DFT results

Formula & Space group & System & Method & Remark & Result \\
\hline
AgMg2GaTe4 & I-42m, tetragonal & - & r²SCAN+rVV10 & - & electric field gradient (EFG) V_zz at silver nuclei 3.09 ×10²¹ V/m²; η of the EFG at Ag 0.00; electric field gradient (EFG) V_zz at magnesium nuclei 0.00 ×10²¹ V/m²; electric field gradient (EFG) V_zz at gallium nuclei -0.112 ×10²¹ V/m²; η of the EFG at Ga 0.00; Ga quadrupolar coupling magnitude 0.461 MHz \\
Sr2Al2O5 & Ima2, orthorhombic & - & r²SCAN shifted to the HSE06 gap & - & n (E ∥ a, λ = 589 nm) 1.81; refractive index n_b at 589 nm 1.79; c-axis refractive index at 589 nm 1.78 \\
AuGaS2 & Ibam & - & HSEsol & without LO-TO splitting & highest Γ-point phonon frequency 403 cm⁻¹ \\
MgAl2GeN4 & I-42m, tetragonal & - & N12 & - & softest optical mode frequency at q = 0 (negative if unstable) 293.2 cm⁻¹; mean electronic dielectric constant ε_∞ 4.673; zero-frequency electronic refractive index (directional average) 2.162; Δn (n_e − n_o) 0.050 \\
cubic CdS (100) on monoclinic V2Se9 (110) & - & - & r²SCAN+rVV10 & - & work of separation per unit area 0.570 J m⁻²; shortest distance across the interface 2.28 Å; interface dipole Δ 0.488 eV \\
PbO2 & C2/m, monoclinic & under 12 GPa pressure & r²SCAN & - & softest optical mode frequency at q = 0 (negative if unstable) 36.00 cm⁻¹ \\
Sr3Sb & Pnma, orthorhombic & - & r²SCAN+rVV10 & - & first-neighbor distance r(Sr–Sb) 3.34 Å \\
Sr2InTaO6 & C2/m & In vacancy, in the growth that favours it most & r²SCAN with HSE06 band edges & further charges may be stable & E_f(q = +1, E_F = E_VBM) 3.21 eV; E_f(q = 0, E_F = E_VBM) 4.88 eV; E_f(q = -1, E_F = E_VBM) 6.81 eV; E_f(q = -3, E_F = E_VBM) 9.27 eV \\
RbTlThBr6 & P-31c, trigonal & - & r²SCAN+rVV10 & - & hole effective mass m_h* in the (001) plane 0.94 m_0; hole effective mass along [001] 1.1 m_0 \\
Ti2Co4Ga3 & P-3m1, trigonal & - & r²SCAN & - & ε_2 at 3 eV excluding the intraband (Drude) term 22; ε_2 at 5 eV excluding the intraband (Drude) term 10 \\
GdYI6 & C2 & - & r²SCAN+rVV10 & - & DOS effective mass m*_DOS (holes) 1.5 m_0; 300 K effective density of valence-band states N_V 4.8e+19 cm^-3; separation of the two highest valence bands in the VBM spin channel 0.02 eV; energy separation between the spin-up and spin-down valence-band maxima 0.06 eV \\
In5AlAs6 & P3m1, trigonal & [1-100] axis strained uniaxially by -0.75% & PBEsol & - & softest optical mode frequency at q = 0 (negative if unstable) 27.68 cm⁻¹ \\
Cu2HfSSe2 & C2/m, monoclinic & [010] axis strained uniaxially by +2.4% & HSE06 & - & calculated lowest direct band-gap energy E_dir 1.820 eV; E_strain 2.926 meV atom⁻¹; uniaxial stress (tension positive) 2.096 GPa \\
EuRuOsP2 & I-4m2, tetragonal & - & r²SCAN & - & electric field gradient (EFG) V_zz at europium nuclei -8.63 ×10²¹ V/m²; η of the EFG at Eu 0.00; Eu quadrupolar coupling magnitude 188 MHz; highest NQR transition frequency for Eu 56.5 MHz; electric field gradient (EFG) V_zz at ruthenium nuclei 5.74 ×10²¹ V/m²; η of the EFG at Ru 0.00 \\
γ-Si3N4 & Fd-3m, cubic & hole-type charge carriers & r²SCAN+SOC & - & Seebeck coefficient α for a doping density of 1e+18/cm³ at 900 K 837 μV K⁻¹; Seebeck coefficient α for a doping density of 1e+19/cm³ at 900 K 639 μV K⁻¹; Seebeck coefficient α for a doping density of 1e+20/cm³ at 900 K 441 μV K⁻¹; Seebeck coefficient α for a doping density of 1e+21/cm³ at 900 K 244 μV K⁻¹ \\
CaCl2·6H2O & P321, trigonal & - & r²SCAN+rVV10 & - & mean Bader effective charge Q_B of Ca 1.69 e; mean Bader effective charge Q_B of O -1.25 e; mean Bader effective charge Q_B of H 0.61 e; mean Bader effective charge Q_B of Cl -0.75 e \\
La2AgGa & P4/mmm, tetragonal & - & r²SCAN & - & first-neighbor distance r(La–Ag) 3.29 Å; first-neighbor distance r(La–Ga) 3.29 Å \\
TbHoO2Br2 & P4mm, tetragonal & - & r²SCAN+rVV10 shifted to the HSE06 gap & - & n_∞ 1.99; electronic dielectric constant 3.97; 589 nm refractive index 2.03; Δn(λ → ∞) 0.094; birefringence value (Δn) at λ = 589 nm 0.101; V-number 38 \\
Ti4WBi2 & I4/mcm, tetragonal & - & r²SCAN & metallic, and in good metals electrons carry most of the heat & Pugh's ratio B/G 1.64; speed of sound (longitudinal) 3.95 km s⁻¹; v_t 2.29 km s⁻¹; average speed of sound 2.54 km s⁻¹; θ_D 274 K; κ_ph,min 0.62 W/mK \\
Ca2GaGe2 & P4/mbm & - & r²SCAN & - & (ρλ)_max (worst transport axis) 22.9 ×10⁻¹⁶ Ω m² \\
SbS2 & C2/m, monoclinic & - & r²SCAN and r²SCAN+rVV10 & - & highest polar longitudinal optical phonon frequency 343 cm⁻¹ \\
Cs2LaPuS4 & P2/m & - & r²SCAN+rVV10 & - & calculated minimum vertical gap between the valence and conduction bands 0.81 eV; calculated E_g (with SOC) 0.60 eV \\
PbP7 & P21/c & - & HSE06+SOC & - & undoped Seebeck coefficient along the best-conducting direction at 600 K 897 μV K⁻¹; undoped Seebeck coefficient along the best-conducting direction at 900 K 679 μV K⁻¹; intrinsic Seebeck coefficient along the second most conductive axis at 600 K -170 μV K⁻¹; intrinsic Seebeck coefficient along the second most conductive axis at 900 K -71 μV K⁻¹; Seebeck coeff. (intrinsic, 3rd most conductive direction, 600 K) -324 μV K⁻¹; Seebeck coeff. (intrinsic, 3rd most conductive direction, 900 K) -287 μV K⁻¹ \\
NaPrO2 & I41/amd, tetragonal & (001) surface plane, against: Si & HSE06, as a correction to r²SCAN+rVV10 & 4f levels left out & E_vac − E_VBM (HSE06) 4.80 eV; surface EA (HSE06) -0.06 eV \\